| formula | space group | case | theory | remark | result |
|---|---|---|---|---|---|
| Cd₄Al₆MoO₁₆ | I4̄3m, cubic | In-on-Cd substitution | r²SCAN with HSE06 band edges | - | zero-phonon line for hole capture in charge state 0 3.92 eV; lattice reorganization energy λ (h⁺ capture, initial q = 0) 1.22 eV; mean energy of the phonons coupled to hole capture by a centre of charge 0 59 meV; classical nonradiative hole-trapping barrier (defect charge 0 before capture) 1.50 eV; emission peak energy for radiative hole capture in charge state 0 2.70 eV; emission linewidth at 300 K for hole capture by the 0 charge state 0.70 eV |
| Ti6Ir5Cu | Immm | - | r²SCAN | - | ⟨V_Bader⟩(Ti) 9.2 Å³; ⟨V_Bader⟩(Ir) 21.6 Å³; ⟨V_Bader⟩(Cu) 14.2 Å³ |
| P42/mnm MgTa2O6(101) on P2/c InNbO4(010) | - | - | r²SCAN+rVV10 | - | work of separation 1.08 J/m2; minimum interfacial distance 1.98 Å; interface dipole Δ -0.57 eV |
| Ta₂Mo₂O₁₁ | R3̄m, rhombohedral | electrons in the conduction band | r²SCAN with spin–orbit coupling | - | peak thermoelectric power factor per relaxation time at 300 K 3.9 ×10¹⁰ W/(m K² s); peak thermoelectric power factor per relaxation time at 600 K 12 ×10¹⁰ W/(m K² s); peak thermoelectric power factor per relaxation time at 900 K 23 ×10¹⁰ W/(m K² s) |
| Zn₃Mo₂N₄ | P3̄m1, trigonal | - | r²SCAN | - | calculated density 7.45 g/cc; E_compound − E_competing phases 29 meV atom⁻¹; cohesive energy per atom 4.23 eV atom⁻¹; DOS(EF) 0.12 per eV per atom |
| PbFCl-type LaSF | - | - | r²SCAN | - | shear modulus μ 47 GPa; Young's modulus 122 GPa |
| SnZn4Te5 | Imm2 | - | PBEsol | - | CBM effective mass 0.67 m_e |
| SrCu₄As₃ | P4/mmm, tetragonal | - | r²SCAN | - | absorptive part of the interband relative permittivity at 3 eV 11; absorptive part of the interband relative permittivity at 5 eV 8.0 |
| Ag5F7 | P-1 | - | r²SCAN | - | elastic modulus c24 -3.5 GPa; elastic modulus c25 5.5 GPa; elastic modulus c26 -15.8 GPa; elastic modulus c34 1.3 GPa; elastic modulus c35 5.5 GPa; elastic modulus c36 -6.4 GPa |
| PtAu(SO4)2 | C2/m | - | r²SCAN shifted to the HSE06 gap | - | n (λ = 589 nm, E at 33° to a) 0.55; refractive index nb at 589 nm 1.59; refractive index at 49° from [001] at a wavelength of 589 nm 1.68 |
| Pd₂Si | I4/mmm, tetragonal | - | r²SCAN | - | rms Fermi velocity 9.34 10⁵ m/s |
| K₂PtSe₂ | Immm, orthorhombic | at 300 K | r²SCAN+rVV10 | - | κph ∥ a 6.2 W/(m K); κL,b 1.7 W/(m K); c-axis lattice thermal conductivity 1.7 W/(m K) |
| C25H24AgN8O3P | P1 | - | r²SCAN+rVV10 | - | E_hull 346 meV atom⁻¹; cohesive energy per atom 4.89 eV atom⁻¹; calculated density 1.63 g/cc |
| MgSnN₂ | Pna2₁, orthorhombic | p-type carriers | r²SCAN with spin–orbit coupling | - | S at carrier concentration 1e+18 cm⁻³ and T = 300 K 540 μV K⁻¹; S at carrier concentration 1e+19 cm⁻³ and T = 300 K 344 μV K⁻¹; S at carrier concentration 1e+20 cm⁻³ and T = 300 K 171 μV K⁻¹; S at carrier concentration 1e+21 cm⁻³ and T = 300 K 90 μV K⁻¹ |
| double perovskite Sr₂AlNbO₆ (311) surface | - | - | r²SCAN+rVV10 | - | surface ionization energy 5.2 eV |
| Mg₂Cu₂AgZn₅ | P4/mbm, tetragonal | - | r²SCAN | - | mean Bader charge on magnesium atoms 1.58 e; mean Bader charge on copper atoms -0.85 e; mean Bader charge on silver atoms -0.41 e; mean Bader charge on zinc atoms -0.21 e |
| film of cadmium(0001) on magnesium oxide (110) | - | - | r²SCAN+rVV10 | this method failed a lab check: a work of adhesion's change between two substrates | work of separation 1.03 J/m2; interfacial work of adhesion (bounded above by 2γ of the metal) 0.919 J/m2; wetting angle 0 degrees |
| KNaBeGeCl₆ | R3, rhombohedral | +2% biaxial strain in the (0001) plane | PBEsol | - | energy difference ΔE with respect to the unstrained lattice 0.939 meV atom⁻¹; ⟨σ∥⟩ (tension positive) 0.390 GPa |
| Li₂SiSSe₂ | Cmc2₁, orthorhombic | - | rSCAN | - | directional harmonic mean hole mass ⟨1/mh*⟩⁻¹ 0.896 m_e |
| IrGe₄ | P3₁21, trigonal | at 600 K | r²SCAN | - | median mean free path of heat-carrying phonons 38 nm; median vg of heat-carrying phonons 2.5 km s⁻¹; τ_median of heat-conducting phonons 11 ps |
| KCd₄Sb₃ | R3̄m, rhombohedral | - | r²SCAN+rVV10 | - | reflectivity for light of wavelength 450 nm 51 %; reflectivity for light of wavelength 550 nm 44 %; reflectivity for light of wavelength 633 nm 38 %; reflectivity for light of wavelength 650 nm 37 % |
| Ag₄Br₂Cl₅ | P1̄, triclinic | - | r²SCAN+rVV10 | - | principal EFG component Vzz at the Br site 46.1 ×10²¹ V/m²; Br-site field-gradient asymmetry parameter 0.59; modulus of the bromine nuclear quadrupole coupling e²Qq/h 344 MHz; highest nuclear quadrupole resonance frequency of bromine 182 MHz |
| LaMgNi₁₀ | Pmmm, orthorhombic | - | r²SCAN | - | on-site magnetic moment m_La -0.09 μ_B |
| Ta4Cr2Ge3C3 | C2/c | - | r²SCAN | - | DOS at EF with SOC 0.43 per eV per atom |